First-principles data

Cu₃Y₂LaO₆ in No. 12 was studied in SOGGA (remark: doubtful: it includes the strain energy of another functional's geometry), where its ΔE_f equals -2.33 eV/atom.

A neutral missing Zr atom in pyrochlore Zr₂La₂O₇ (μ_Zr at the Zr-rich limit) was studied in r²SCAN, where its energy of formation with atoms fixed at their unrelaxed positions equals 18.88 eV and its ΔM_net equals 2 μ_B.